compound & symmetry & case & method & result \\
\hline
Ti3Ir2Cu & Cmmm & - & DFT (r2SCAN) & reflectance at a wavelength of 450 nm 43 %; reflectance at a wavelength of 550 nm 47 %; reflectance at a wavelength of 633 nm 56 %; reflectance at a wavelength of 650 nm 57 % \\
Ir0.75Ni0.25Ge & Pnma & random alloy & DFT (r2SCAN) & alloy formation energy relative to the end members -22.4 meV atom⁻¹; symmetric Margules parameter W -0.239 eV per shared site; density 12.74 g/cm^3; unit-cell volume increase over the Vegard value 0.4 % \\